At the PBEsol+DMFT level, RuSn (Pm-3m, No. 221) shows a linear specific heat coefficient γ of 0.962 mJ/(mol K²).
At the DFT (r2SCAN) level, RbInP2O7 (rubidium indium pyrophosphate) (P2_1/c, No. 14) shows a constant-volume heat capacity at 50 K of 45 J/(mol K), a constant-volume heat capacity at 100 K of 90 J/(mol K), a constant-volume heat capacity at 200 K of 148 J/(mol K), a constant-volume heat capacity at 298 K of 185 J/(mol K), a constant-volume heat capacity at 600 K of 238 J/(mol K) and a constant-volume heat capacity at 1000 K of 260 J/(mol K).
At the PET-OMat, harmonic, at constant volume, on a structure that the potential relaxed and DFT didn't level, NiInO3 (P2_1/c, No. 14) shows a harmonic heat capacity at 298 K by a learned potential of 102.0 J/(mol K).
According to DFT (r2SCAN), Y6CAs2 (P2_1/c, No. 14) has a distance to the convex hull of 24 meV per atom, an E_coh of 5.15 eV/atom, a DOS at the Fermi level of 0.41 per eV per atom, a bare linear specific-heat coefficient γb of 8.82 mJ/(mol K²) and a D_calc of 5.15 g/cm3.